Calculated properties

[r2SCAN with HSE06 band edges] Ba2 Bi2 O7 (Imma), manganese replacing bismuth (MnBi), Wyckoff 4b, (x, y, z) = (0, 0, 0.5) (remark: further charges may be stable): no-phonon line energy for electron trapping by the defect in charge state +2 = 0.87 eV, reorganisation energy λ for electron capture by a centre of charge +2 = 0.47 eV, average phonon energy for electron capture in charge state +2 = 49 meV, HR factor S, lower limit (e⁻ capture, charge state +2) = 9.5, classical electron capture barrier for charge state +2 = 0.09 eV
[the bands' velocities (r2SCAN, with PBEsol's spin-orbit correction)] C5 Ta2 Zr3 (R-3m): intraband plasma energy at the r2SCAN level = 5.12 eV
[r2SCAN+U] O20 V5 W3 (P1): J_s = 0.098 T
[r2SCAN shifted to the HSE06 gap] As1 K1 Mo1 O6 (Pnma): static refractive index n(0) = 1.92, high-frequency dielectric constant = 3.70, RI at 589 nm = 1.97, Δn(λ → ∞) = 0.121, birefringence Δn at 589 nm = 0.127, V-number = 27
[r2SCAN + spin-orbit coupling] H3 O9 P3 Sb2 (P-1): hole-band spin splitting = 0.00 meV, spin-splitting parameter α of the valence band = 0.00 eV Å, energy separation of the spin-split conduction bands = 0.00 meV, conduction-band spin-splitting constant α = 0.00 eV Å
[DFT-r2SCAN] Al1 Be2 Zr2 (P4/mbm): average atomic basin volume of zirconium from Bader analysis = 16.1 Å3, average atomic basin volume of beryllium from Bader analysis = 12.0 Å3, average atomic basin volume of aluminum from Bader analysis = 20.8 Å3
[DFT-HSE06] Mo2 Nb1 W1 (Fm-3m), lattice fixed to that of NbWCr2: calculated bandgap energy = 0.00 eV
[DFT-r2SCAN] Bi1 Sc5 Se4 (Immm): average interband ε₂ between 800 and 2500 nm = 11
[r2SCAN+rVV10] Na1 O1 Tl1 (Pmmn): enthalpy of formation = -1.07 eV per atom
[DFT-PBEsol] Ca5 Ni2 S12 Sr3 (R32): orientationally averaged effective hole mass (harmonic average) = 0.643 m_0, mixing enthalpy with respect to R-3c Ca4NiS6 and R-3c Sr4NiS6 = -1.033 meV/atom
[DFT-HSE06] Hf1 Mg1 Zn4 (P6/mmm): calculated bandgap energy = 0.00 eV
[r2SCAN+rVV10] I-42d ZnGeAs2(110) grown on Fd-3m Si(110): interface separation work (W_sep) = 2.55 J/m^2, closest atomic contact across the interface = 2.33 Å, interface dipole Δ = -0.24 eV